Na2PbHgCl6 [R3] (-1.5% uniaxial strain along [1-100]) was studied in r2SCAN meta-GGA, where its lowest optical phonon at the zone centre (negative if imaginary) equals 50.87 cm⁻¹, its mean electronic relative permittivity equals 3.518 and its long-wavelength refractive index (mean over directions) equals 1.876.
Within r2SCAN meta-GGA, Mg4Pd15Bi [P4/mmm] is found to have a colour CIELAB (L*) of 82, a colour CIELAB (a*) of 1, a colour CIELAB (b*) of 0.00 and a colour CIELAB (C*) of 1.
Within r2SCAN meta-GGA, Ba(AsF6)2 (barium hexafluoroarsenate) [P1] (remark: signs depend on the cell's orientation) is found to have a second-harmonic coefficient (d13) of -0.01 pm/V, a second-harmonic coefficient (d11) of -0.01 pm/V, a second-harmonic coefficient (d31) of -0.01 pm/V and a second-harmonic coefficient (d12) of 0.00 pm/V.
Sr3BN3 [P4/mmm] was studied in r2SCAN + spin-orbit coupling (remark: The undoped crystal's own electrons and holes change the coefficient by 10 μV/K or more up to 10¹⁸ per cm³ at 900 K, and the second set's often at heavier doping and lower temperature too. Those values hang on the gap, and on giving electrons and holes the same relaxation time. r2SCAN usually makes a gap too narrow. HSE06 gives these bands a gap of 1.30 eV), where its undoped Seebeck coefficient (a, 600 K) equals -9 μV/K, its undoped Seebeck coefficient (a, 900 K) equals 10 μV/K, its undoped Seebeck coefficient (c, 600 K) equals -820 μV/K and its undoped Seebeck coefficient (c, 900 K) equals -588 μV/K.